{"compound": "GaSI", "space_group": "Pmn21, orthorhombic", "method": "r2SCAN+D3(BJ)", "unit-cell volume [Å³]": 176.8, "number of atoms in the cell": 6, "volume per atom [Å³]": 29.47}
{"compound": "Bi3InO6", "space_group": "R-3, rhombohedral", "method": "r²SCAN", "unit-cell volume (hexagonal axes, 60 atoms) [Å³]": 993.0}